Simulation summary

With r²SCAN+rVV10, we obtain for 2H-Br₂La (space group P6₃/mmc, hexagonal) (T/K = 300) a cutoff frequency for 50% of the phonon heat transport of 41 cm⁻¹ and a cutoff frequency for 90% of the phonon heat transport of 87 cm⁻¹.
Calculations on Ca2NiPt2 (space group Immm) with r2SCAN meta-GGA yield a Tc assuming an effective Coulomb repulsion μ* of 0.10 of 0.00 K and a Tc assuming an effective Coulomb repulsion μ* of 0.16 of 0.00 K.
Calculations on Al₂AsB₂N₃ (space group Pmm2, orthorhombic) with r2SCAN meta-GGA (remark: without LO-TO splitting) yield a maximum zone-center phonon frequency (no LO-TO splitting) of 922 cm⁻¹.
With HSE06+D3(BJ), we obtain for 1T-TaS2 (space group P-3m1) (+3.6% uniaxial strain along [11-20], other dimensions held) a lowest ω_opt(Γ) (< 0 if imaginary) of 230.5 cm⁻¹.
With r²SCAN+rVV10, we obtain for L-Mg₂NF(001) on a monoclinic BiS₂(101̄) substrate a work of separation (WoS) of 0.77 J m-2, a minimum atom–atom distance between film and substrate of 2.33 Å and an interface dipole (ID) of -0.71 eV.
With r2SCAN meta-GGA, we obtain for Zr3Ir (space group Cmcm) a Fermi-level DOS including spin-orbit effects of 1.13 per eV per atom and a cohesive energy with SOC of 6.31 eV/atom.
With r²SCAN+rVV10, we obtain for AgBr₆O₂Os₂ (space group Cm, monoclinic) a density of electronic states at εF of 0.49 per eV per atom.
With r2SCAN meta-GGA, we obtain for Dy₂O₂S (space group P3̄m1, trigonal) a shear modulus G of 72.7 GPa, a Young's modulus of 184 GPa, a Poisson coefficient of 0.27, a density of 7.91 g/cm3, an inverse volume compressibility of 132 GPa and a universal anisotropy index (5G_V/GR + KV/KR − 6) of 0.11. Experiment gives it a density of 7.88 g/cm³ (X-ray).
Calculations on Rb2Na2SeS (space group P4mm) with r²SCAN+rVV10 yield a ΔE_hull of 4 meV atom⁻¹, an E_coh of 2.92 eV/atom and a density of 3.15 g/cm3.
With DFT (PBEsol), we obtain for MoPt5 (space group Cmmm) (on the lattice of FePt5) (remark: without LO-TO splitting) a maximum zone-center phonon frequency (no LO-TO splitting) of 217 cm⁻¹.
Calculations on the S₃SeSr₄(311̄) surface (space group C2/m, monoclinic) (S3SeSr4-terminated, with S3SeSr4 beneath) with r²SCAN+rVV10 yield a direction-averaged surface stress (tensile positive) of 0.9 N/m.
With r2SCAN meta-GGA, we obtain for CoCuSn₄ (space group P4/mmm, tetragonal) a Drude plasma frequency of 4.09 eV, a vF,rms of 6.65 ×10⁵ m/s, a ρλ of 21.1 ×10⁻¹⁶ Ω m², a minimum plasma frequency of 4.06 eV, an ωp,max of 4.15 eV and a ρ0λ along the best axis of 20.7 ×10⁻¹⁶ Ω m².
Calculations on Cs2NaCoF6 (space group C2/m) with r²SCAN+U yield a principal EFG component Vzz at the Na site of -0.24 ×10²¹ V/m², a sodium electric field gradient (EFG) asymmetry parameter of 0.12, a modulus of the sodium nuclear quadrupole coupling e²Qq/h of 0.602 MHz and a highest-frequency Na NQR line of 0.302 MHz.
With HSE06+D3, we obtain for C₈H₇SbO₂ (space group P2₁, monoclinic) an average volume per atom of 12.3 A^3/atom.
Calculations on diffusion of interstitial K in AlLaO₃ (space group R3̄c, rhombohedral) (rhombohedral, +1 charge state) with HSE06 hybrid DFT yield a three-dimensional migration energy of 1.26 eV.
Calculations on TaRu3IrCo3 (space group P-4m2) with r2SCAN meta-GGA yield an a of 3.682 Å and a unit-cell edge length c of 7.584 Å.